| Compound | Symmetry | Theory | Result |
|---|---|---|---|
| silver chromium fluoride Ag26CrF27 | Fm-3m, No. 225 | r2SCAN | volume of the unit cell 3203 Å³; number of atoms in the cell 216 |
| Y-Nb-Sn compound YNbSn | P4/nmm, No. 129 | PBEsol | volume of the unit cell 139.1 Å³; number of atoms in the cell 6; volume per atom 23.19 Å³ |